{"formula": "LaAgSbF", "sg": "P4/nmm, No. 129", "xc": "HSE06 hybrid DFT", "calculated band gap [eV]": 0.19}
{"formula": "NbCu2Pt", "sg": "P4/mmm", "xc": "TM", "calculated band gap [eV]": 0.00}